Calculations on PdCu2Zn4 (I4/mmm, no. 139) with r²SCAN yield a spectral width of the hyperbolic regime of 0.00 eV and an average interband contribution to Im(ε) in the 800–2500 nm range of 40.
Calculations on ordered BiSb0.5As1.5 (Pmmn, no. 59) with r2SCAN+rVV10 yield a spectral width of the hyperbolic regime of 0.00 eV and an average interband contribution to Im(ε) in the 800–2500 nm range of 181.
Calculations on La4Pd2In5 (P2/m, no. 10) with r²SCAN yield a spectral width of the hyperbolic regime of 0.00 eV and an average interband contribution to Im(ε) in the 800–2500 nm range of 39.
With r²SCAN, we obtain for AuGaSn (P-1, no. 2) a spectral width of the hyperbolic regime of 0.00 eV and an average interband contribution to Im(ε) in the 800–2500 nm range of 47.
Calculations on La3CuAl (C2/m, no. 12) with r²SCAN yield a spectral width of the hyperbolic regime of 0.00 eV and an average interband contribution to Im(ε) in the 800–2500 nm range of 48.
With r²SCAN, we obtain for MgAgAu2Zn2 (P-3m1) a spectral width of the hyperbolic regime of 0.00 eV and an average interband contribution to Im(ε) in the 800–2500 nm range of 43.
With r²SCAN, we obtain for Ba2Zn3In5 (P-4m2, no. 115) a spectral width of the hyperbolic regime of 0.00 eV and an average interband contribution to Im(ε) in the 800–2500 nm range of 28.
With r2SCAN+rVV10, we obtain for Ac2SI2 (R-3m, no. 166) a spectral width of the hyperbolic regime of 1.00 eV and an average interband contribution to Im(ε) in the 800–2500 nm range of 17.
With r²SCAN, we obtain for Cu4Au3Ga2 (C2/m, no. 12) a spectral width of the hyperbolic regime of 0.00 eV and an average interband contribution to Im(ε) in the 800–2500 nm range of 45.
With r²SCAN, we obtain for Y2ZrCu (P4/mmm) a spectral width of the hyperbolic regime of 0.00 eV and an average interband contribution to Im(ε) in the 800–2500 nm range of 41.
With r²SCAN, we obtain for Sr2Cu3ZnGa4 (P-4m2, no. 115) a spectral width of the hyperbolic regime of 0.00 eV and an average interband contribution to Im(ε) in the 800–2500 nm range of 29.
With r²SCAN, we obtain for Sr2PdAu (P21/m) a spectral width of the hyperbolic regime of 0.00 eV and an average interband contribution to Im(ε) in the 800–2500 nm range of 12.
Calculations on Zr3RhAl3 (Cmcm, no. 63) with r²SCAN yield a spectral width of the hyperbolic regime of 0.00 eV and an average interband contribution to Im(ε) in the 800–2500 nm range of 33.
With r²SCAN, we obtain for Mg8RhPd2 (Immm, no. 71) a spectral width of the hyperbolic regime of 0.00 eV and an average interband contribution to Im(ε) in the 800–2500 nm range of 33.
With r²SCAN, we obtain for Y2NbRh5Zn2 (P4/mbm, no. 127) a spectral width of the hyperbolic regime of 0.00 eV and an average interband contribution to Im(ε) in the 800–2500 nm range of 44.
Calculations on FeNi (C2/m, no. 12) with r²SCAN yield a spectral width of the hyperbolic regime of 0.00 eV and an average interband contribution to Im(ε) in the 800–2500 nm range of 26.
Calculations on TaCo9Al2 (P4/mmm, no. 123) with r²SCAN yield a spectral width of the hyperbolic regime of 0.00 eV and an average interband contribution to Im(ε) in the 800–2500 nm range of 35.
Calculations on Mg2CuGa6 (C2/m, no. 12) with r²SCAN yield a spectral width of the hyperbolic regime of 0.00 eV and an average interband contribution to Im(ε) in the 800–2500 nm range of 68.
Calculations on Ni12B5As (Immm, no. 71) with r²SCAN yield a spectral width of the hyperbolic regime of 0.00 eV and an average interband contribution to Im(ε) in the 800–2500 nm range of 53.
With r²SCAN, we obtain for Y2Zn5Si (Cmcm, no. 63) a spectral width of the hyperbolic regime of 0.00 eV and an average interband contribution to Im(ε) in the 800–2500 nm range of 36.
With r²SCAN, we obtain for Ni3Te4Se2 (C2/m, no. 12) a spectral width of the hyperbolic regime of 0.00 eV and an average interband contribution to Im(ε) in the 800–2500 nm range of 40.
Calculations on ordered Ba0.5Sr0.5NiAs2 (Amm2, no. 38) with r²SCAN yield a spectral width of the hyperbolic regime of 0.00 eV and an average interband contribution to Im(ε) in the 800–2500 nm range of 26.
With r²SCAN, we obtain for CaScMg4 (C2/m, no. 12) a spectral width of the hyperbolic regime of 0.00 eV and an average interband contribution to Im(ε) in the 800–2500 nm range of 37.
With r²SCAN, we obtain for SrIr6In6 (Immm) a spectral width of the hyperbolic regime of 0.00 eV and an average interband contribution to Im(ε) in the 800–2500 nm range of 38.
Calculations on Sr2MgPd4Ga3 (P-4m2, no. 115) with r²SCAN yield a spectral width of the hyperbolic regime of 0.00 eV and an average interband contribution to Im(ε) in the 800–2500 nm range of 37.
Calculations on Mg5ZnSn (P4/mmm, no. 123) with r²SCAN yield a spectral width of the hyperbolic regime of 0.00 eV and an average interband contribution to Im(ε) in the 800–2500 nm range of 33.
Calculations on LaMgIrO6 (P312, no. 149) with r²SCAN yield a spectral width of the hyperbolic regime of 0.00 eV and an average interband contribution to Im(ε) in the 800–2500 nm range of 2.1.
With r2SCAN+rVV10, we obtain for Y8BiSb3Te4 (R-3m, no. 166) a spectral width of the hyperbolic regime of 0.00 eV and an average interband contribution to Im(ε) in the 800–2500 nm range of 1.3.
Calculations on SrPF (Cmcm, no. 63) with r²SCAN yield a spectral width of the hyperbolic regime of 2.24 eV and an average interband contribution to Im(ε) in the 800–2500 nm range of 5.6.
Calculations on Ca2IrPdAl4 (Amm2, no. 38) with r²SCAN yield a spectral width of the hyperbolic regime of 0.00 eV and an average interband contribution to Im(ε) in the 800–2500 nm range of 31.
With r²SCAN, we obtain for In5Ga2Sn4 (P2/m, no. 10) a spectral width of the hyperbolic regime of 0.00 eV and an average interband contribution to Im(ε) in the 800–2500 nm range of 114.
With r²SCAN, we obtain for Sc4Pt3Sn (R-3m, no. 166) a spectral width of the hyperbolic regime of 0.00 eV and an average interband contribution to Im(ε) in the 800–2500 nm range of 38.